Computed values

1. Pb-doped Cu$_{5}$Sn$_{4}$ (Pb on 2/12 Sn sites): r²SCAN volume change vs. the unreacted elements -5.74 %, formation energy relative to the pure elements -0.00362 eV/atom, energy relative to the lowest-energy decomposition products 0.035 eV/atom
2. tetragonal Sr$_{2}$Rh$_{4}$InSb$_{3}$ (P-4m2, tetragonal): r²SCAN E above hull 0.0 meV per atom, cohesion energy 4.30 eV atom⁻¹, density of states at the Fermi level 0.60 per eV per atom, γ$_{bare}$ 14.1 mJ/(mol K²), density 8.05 g/cm^3, heat of formation with spin-orbit effects included -0.754 eV atom⁻¹